Simulation summary

formula  space group  case  theory  remark  result
Ag2FeCuP2O8  P-4  +3% uniaxial strain along [001], other dimensions held  optPBE-vdW  -  theoretical band-gap energy 0.00 eV
barium monogermanide  Cmcm  -  DFT-r2SCAN  -  Ba 5d PDOS at E_F (states/eV/Ba atom) 0.27; Ge 4s PDOS at E_F (states/eV/Ge atom) 0.025; Ge 4p PDOS at E_F (states/eV/Ge atom) 0.10
NbNi2Zn  P4/mmm  -  DFT-PBEsol  -  softest optical mode frequency at q = 0 (negative if unstable) 149.1 cm^-1; ρ_ph(300 K) in the ab plane 11.37 μΩ cm; phonon contribution to the c-axis resistivity at 300 K 12.76 μΩ cm; e-ph coupling constant 0.267; electron mean free path at 300 K 8.911 nm
Ba2F6Ni  Cmce  -  r²SCAN+U shifted to the HSE06 gap  -  static refractive index n(0) 1.51; high-frequency dielectric constant 2.28; 589 nm refractive index 1.52; optical anisotropy Δn in the long-wavelength limit 0.008; birefringence Δn at 589 nm 0.008; V_d 74
AsGeN2Ti4  P-6m2  -  DFT-r2SCAN  metallic, and in good metals electrons carry most of the heat  B/G ratio 1.75; longitudinal sound velocity 7.35 km/s; transverse acoustic velocity 4.19 km/s; Debye-averaged speed of sound 4.65 km/s; Θ_D 592 K; glass limit of κ_lat 1.6 W m-1 K-1
Pt3Ir2CuAl6  Cmmm  on the lattice of Pt3Ni2CuAl6  DFT-r2SCAN  -  mean NN distance 2.584 angstrom; ⟨d⟩ from the Ir site to its 14 NNs 2.772 angstrom
BF15O3Te3  P63/m  under biaxial strain of -1.5% in the (0001) plane  r²SCAN+D3(BJ)  -  CBM effective mass 1.10 m0
GeO6SbSc  P42nm  H_i, in the growth environment that most promotes this defect  r²SCAN with HSE06 band edges  further charges may be stable  ΔH_f (E_F = E_VBM + E_g/2) 0.04 eV
CoITe2  P-1  -  r²SCAN+rVV10  -  optical reflectivity R at 450 nm 43 %; optical reflectivity R at 550 nm 48 %; optical reflectivity R at 633 nm 48 %; optical reflectivity R at 650 nm 48 %
FeGaRu  Amm2  -  DFT-PBEsol  -  magnetic moment per atom 0.43 μ_B/atom
zinc-blende gallium antimonide  F-43m  H_i  DFT-HSE06  the host may rearrange around H_i(-1)  E(1-/1+) - E_VBM 0.49 eV; E_CBM - E(1-/1+) 0.27 eV
potassium hexafluororuthenate(V)  R-3m  -  DFT-r2SCAN  -  Néel transition temperature 7.7 K; mean-field ordering temperature 11 K; paramagnetic Curie–Weiss temperature -11 K; magnon energy bandwidth 1.9 meV; maximum magnon propagation speed 0.85 km/s
S7Sb2Ta2  Imm2  at T = 300 K  r²SCAN+rVV10  -  v_median of heat carriers along the axis of largest κ 2.0 km/s; median relaxation time τ of the heat carriers in the direction of maximum thermal conductivity 20 ps
Nb3O6Ti  R-3  -  DFT-HSE06  -  magnetic moment per atom 0.00 μ_B/atom
AlPt2YZn  I-4m2  -  DFT-r2SCAN  -  4d orbital population per Y atom (occupied states) 1.9; mean energy of the filled yttrium 4d states measured from the Fermi level -3.01 eV; 5d orbital population per Pt atom (occupied states) 9.1; mean energy of the filled platinum 5d states measured from the Fermi level -3.76 eV; 3d orbital population per Zn atom (occupied states) 10; mean energy of the filled zinc 3d states measured from the Fermi level -7.52 eV
LuPtSn  P-62m  -  DFT-r2SCAN  -  electrical resistivity due to phonon scattering at 300 K in the direction of highest conductivity, calculated with r²SCAN 18.65 μΩ cm